Calculated properties

crystal & symmetry & method & result \\
\hline
ZnCdMgO$_{3}$ & P2$_{1}$/m, monoclinic & HSE06 & volume of the conventional unit cell 129.6 Å³; number of formula units Z 2 \\
NiPdZr$_{4}$ & I422, tetragonal & r2SCAN & cell volume 231.0 Å³; number of atoms in the cell 12; volume per atom 19.25 Å³ \\
SnMgBaTe$_{3}$ & P2$_{1}$/m, monoclinic & r2SCAN+rVV10 & conventional cell volume (Z = 2) 441.1 Å³; volume per atom 36.76 Å³ \\
Cu$_{2}$AgCo & P2, monoclinic & EAM (force field) & unit cell volume 106.5 Å³; number of atoms in the cell 8 \\
NbTaO$_{5}$ & Cmcm, orthorhombic & PBE & unit cell volume 536.6 Å³; number of formula units Z 4 \\
Bi$_{2}$NiSc & P4/nmm, tetragonal & PET-OMat-S (machine-learned potential) & unit cell volume (8 atoms) 180.4 Å³; volume per atom 22.55 Å³ \\
barium calcium hafnium oxide (BaCaHf$_2$O$_6$) & Amm2, No. 38 & LDA & cell volume 273.9 Å³; number of atoms in the cell 20 \\
MgTiB$_{2}$O$_{6}$ & R-3, rhombohedral & r2SCANh & unit cell volume (hexagonal axes) 270.9 Å³; number of atoms in the cell 30 \\